Computed values

r²SCAN predicts that Co2MnTi3 [P4/mmm] has a resistivity times mean free path along worst axis of 14.9 ×10⁻¹⁶ Ω m² and a spin polarisation of current of 39 %.
LDA gives a free-standing 2D crystal of Bi2Po2S [R-3m] (2L) a cleavage energy of 0.4 J/m2.